DFT results

r²SCAN run on RbK2Ho(PO4)2(0001) in P-3m1, no. 164 (remark: 4f levels left out) finished: E_vac − E_VBM = 5.63 eV
r²SCAN run on double perovskite Sr2InTaO6(10-1), top layer O, then O and O, from the bulk band edges finished: E_vac − E_VBM = 6.67 eV
HSE06 run on ordered Hf0.75Ti0.25Se2, 2D sheet finished: E_vac − E_VBM = 6.00 eV
r²SCAN run on Nd3CuSnS7(0001) in P6_3, no. 173, top layer half a layer of S, then S, from the bulk band edges (remark: 4f levels left out) finished: E_vac − E_VBM = 5.57 eV